{"formula": "monoclinic Hg3Ni4Si3", "sg": "Pm", "xc": "DFT (PBEsol)", "unit cell volume (10 atoms) [Å³]": 147.9}
{"formula": "rhombohedral GaNb2V3", "sg": "R-3m", "xc": "DFT (r2SCAN)", "unit cell volume (hexagonal axes, Z = 9) [Å³]": 811.6}
{"formula": "tetragonal AlNiSc2", "sg": "P4/mmm", "xc": "PET-OMat-S (machine-learned potential)", "volume of the conventional unit cell [Å³]": 70.81, "number of atoms in the cell": 4, "volume per atom [Å³]": 17.70}
{"formula": "cubic AgF4", "sg": "Im-3m", "xc": "DFT (PBE)", "unit cell volume (Z = 6) [Å³]": 555.9}
{"formula": "Rb2BePo2", "sg": "Ibam", "xc": "r2SCAN+rVV10", "unit cell volume [Å³]": 760.4, "number of atoms in the cell": 20, "volume per atom [Å³]": 38.02}
{"formula": "tetragonal Br5K2Pd", "sg": "I4mm", "xc": "r2SCAN+rVV10", "cell volume V (16 atoms) [Å³]": 514.6}
{"formula": "BaAg4Zn4", "sg": "I4/m", "xc": "DFT (PBEsol)", "unit cell volume [Å³]": 370.3, "number of formula units Z": 2, "volume per atom [Å³]": 20.57}
{"formula": "ZnAl2GeN4", "sg": "Pmn21", "xc": "DFT (r2SCAN)", "volume of the conventional unit cell (16 atoms) [Å³]": 173.9}
{"formula": "cubic AgCaZn4", "sg": "F-43m", "xc": "DFT (r2SCAN)", "unit cell volume [Å³]": 408.0, "number of atoms in the cell": 24}
{"formula": "Na17Fe5O16", "sg": "Cm", "xc": "r2SCAN+U", "unit-cell volume (Z = 2) [Å³]": 1075}
{"formula": "orthorhombic CdCuO6PtTi", "sg": "P2221", "xc": "r2SCAN+rVV10", "unit cell volume (Z = 2) [Å³]": 222.4}
{"formula": "Ba2MnF7", "sg": "C2/c", "xc": "r2SCAN+U", "cell volume [Å³]": 632.8, "number of atoms in the cell": 40, "volume per atom [Å³]": 15.82}
{"formula": "CoCuBi3", "sg": "P63mc", "xc": "vdW-DF-C09", "volume of the unit cell [Å³]": 227.4, "number of formula units Z": 2}
{"formula": "VMn8Si2B9", "sg": "Cmcm", "xc": "DFT (r2SCAN)", "unit cell volume (80 atoms) [Å³]": 692.0}
{"formula": "monoclinic AgBr4Hg", "sg": "C2/m", "xc": "r2SCAN+rVV10", "unit cell volume (Z = 2) [Å³]": 341.9}
{"formula": "SrOs2O6", "sg": "P-31m", "xc": "hybrid DFT (HSE06)", "unit-cell volume (Z = 1) [Å³]": 124.8}